We ran r2SCAN on TiNiGa in P63/mmc and found that its minimum Ni–Ga interatomic distance is 2.41 Å and its distance between nearest titanium atoms is 2.71 Å.
When ZrCu6Al6 in Immm is calculated with r2SCAN, the distance between nearest copper atoms is 2.47 Å, the minimum Cu–Al interatomic distance is 2.51 Å and the minimum Zr–Al interatomic distance is 2.89 Å.
We ran r²SCAN+rVV10 on C8H21NO3Se in P-1 and found that its minimum H–O interatomic distance is 1.01 Å, its minimum C–H interatomic distance is 1.09 Å, its minimum C–N interatomic distance is 1.51 Å and its minimum O–Se interatomic distance is 1.65 Å.
When YPt2Au in I4/mmm is calculated with r2SCAN, the minimum Pt–Au interatomic distance is 2.94 Å and the minimum Y–Pt interatomic distance is 2.94 Å.
When Ho6MnTe2 in P-62m is calculated with r²SCAN+rVV10, the minimum Ho–Mn interatomic distance is 2.84 Å and the minimum Ho–Te interatomic distance is 3.17 Å.
When NiPt6Si2 in C2/m is calculated with r2SCAN, the minimum Pt–Si interatomic distance is 2.45 Å and the minimum Ni–Si interatomic distance is 2.52 Å.
We ran r2SCAN on SrLaPt2 in P21/m and found that its distance between nearest platinum atoms is 2.92 Å, its minimum La–Pt interatomic distance is 3.00 Å and its minimum Sr–Pt interatomic distance is 3.18 Å.
We ran r²SCAN+rVV10 on Tl2TeI4Cl2 in C2/m and found that its minimum Te–Cl interatomic distance is 2.54 Å, its minimum Te–I interatomic distance is 2.93 Å and its minimum Tl–Cl interatomic distance is 3.22 Å.
We ran r2SCAN on Ti6Fe5Co in Cmmm and found that its minimum Ti–Fe interatomic distance is 2.55 Å and its minimum Ti–Co interatomic distance is 2.56 Å.
When Ni2RhPt8 in P-1 is calculated with r2SCAN, the minimum Ni–Pt interatomic distance is 2.63 Å, the distance between nearest platinum atoms is 2.68 Å and the minimum Rh–Pt interatomic distance is 2.70 Å.
We ran r2SCAN on Cs3Rb2NpF9 in P-3m1 and found that its minimum Np–F interatomic distance is 2.16 Å, its minimum Rb–F interatomic distance is 2.67 Å and its minimum Cs–F interatomic distance is 2.87 Å.
When La2AuZnSi2 in P-6m2 is calculated with r2SCAN, the minimum Au–Si interatomic distance is 2.47 Å, the minimum Zn–Si interatomic distance is 2.47 Å and the minimum La–Au interatomic distance is 3.28 Å.
When CrGeON in Pmc21 is calculated with r2SCAN, the minimum Ge–N interatomic distance is 1.82 Å, the minimum Ge–O interatomic distance is 1.86 Å and the minimum Cr–O interatomic distance is 2.07 Å.
When LaRh2Bi2 in P21/m is calculated with r2SCAN, the minimum Rh–Bi interatomic distance is 2.65 Å and the minimum La–Rh interatomic distance is 2.96 Å.
When Ta11Ga4 in P2/m is calculated with r2SCAN, the distance between nearest tantalum atoms is 2.55 Å, the minimum Ta–Ga interatomic distance is 2.65 Å and the distance between nearest gallium atoms is 2.70 Å.
When NaInWF6 in P-31c is calculated with r²SCAN+U, the minimum W–F interatomic distance is 1.98 Å, the minimum Na–F interatomic distance is 2.31 Å and the minimum In–F interatomic distance is 2.75 Å.